Calculated properties

CdSnP2 (110) with an AlAs (110) overlayer, fit 4 | r2SCAN+rVV10 | interfacial separation energy per unit area: 1.03 J/m^2 | shortest cross-interface distance d_min: 2.34 angstrom | interfacial dipole: -0.02 eV
SnO2 (100) with a CaSb2O6 (11-20) overlayer | r2SCAN+rVV10 | work of separation (WoS): 1.56 J/m^2 | shortest film–substrate distance: 1.95 angstrom | interfacial dipole: -0.212 eV
CdZnS2 (P-4m2), at 600 K | DFT (r2SCAN) | phonon thermal conductivity: 5.7 W/mK | lattice contribution to thermal conductivity in the isotopically pure limit: 5.8 W/mK | lattice thermal conductivity at a grain size of 100 nm: 3.3 W/mK | phonon thermal diffusivity: 3.1 mm²/s | isochoric heat capacity Cv: 1.82 MJ/(m³ K) | anharmonic phonon line width in % of frequency (heat-capacity-weighted average): 2.8
CaLaPt10 (No. 47) | DFT (r2SCAN) | C44: 68.1 GPa | C55: 75.4 GPa | C66: 76.1 GPa